Simulation summary

Crystal  Space group  System  Method  Remark  Result
calcite-type FeBO3  #167  -  hybrid DFT (HSE06)  -  ε∞ 4.42; lowest optical phonon frequency ω_opt(Γ) 220 cm⁻¹; frequency of the highest optical mode at the Γ point (LO–TO splitting included) 1394 cm⁻¹
MgTaCo2  #225  -  DFT (r2SCAN)  -  mean Bader atomic volume of magnesium 4.9 Å³; mean Bader atomic volume of tantalum 16.1 Å³; mean Bader atomic volume of cobalt 17.0 Å³
Ta2V4FeIr  #6  -0.5% strain applied along the [010] axis  DFT (r2SCAN)  -  electronic DOS in a window of about ±0.2 eV centered on the Fermi energy 0.628 states/eV per atom; strain energy 0.402 meV atom⁻¹; σ_uniaxial (tensile > 0) -2.064 GPa
FeI2  #12  -  r2SCAN+U+rVV10  -  volume 32.4 A^3/atom
CaIn2P2  #166  holes  r2SCAN with spin–orbit coupling  The undoped crystal's own electrons and holes change the coefficient by 10 μV/K or more up to 10¹⁸ per cm³ at 900 K, and the second set's often at heavier doping and lower temperature too. Those values hang on the gap, and on giving electrons and holes the same relaxation time. r2SCAN usually makes a gap too narrow. HSE06 gives these bands a gap of 1.12 eV  Seebeck coefficient S at T = 600 K and doping concentration 1e+18 cm⁻³ 454 uV/K; Seebeck coefficient S at T = 600 K and doping concentration 1e+19 cm⁻³ 260 uV/K; Seebeck coefficient S at T = 600 K and doping concentration 1e+20 cm⁻³ 98 uV/K
Mg2InSbN4  #31  point defect C_N, at (0, 0.35, 0.1), Wyckoff 2a  r2SCAN with HSE06 band edges  -  trap level Et − Ev (0/1−) 1.83 eV; trap depth Ec − Et (0/1−) 0.41 eV
W3MoSe4Te4  #25  -  PBEsol+DMFT  -  largest long-lived d-shell local moment in the paramagnetic state 0.076 μB; highest instantaneous on-site magnetic moment of the d electrons 1.766 μB
Sr2C3  #220  -  DFT (r2SCAN)  -  bulk modulus B 59 GPa
alpha-KGdW2O8  -  (11-2) facet, terminated by 2 O, with O beneath  DFT (r2SCAN)  -  surface energy σ 0.74 J m⁻²
MnPd2In  #225  -  r2SCAN-L  -  total magnetic moment per atom 1.08 μB/atom
HfPt6Cu  P4/mmm  neutral Cu vacancy, 32-atom cell  SOGGA  -  electronic DOS in a window of about ±0.4 eV centered on the Fermi energy 0.810 states/eV per atom
SrCa3Te4  Cmmm  (010) surface, ending in Ca2Te2 over SrCaTe2, from the bulk band edges  r2SCAN+rVV10  -  CBM depth below vacuum 2.95 eV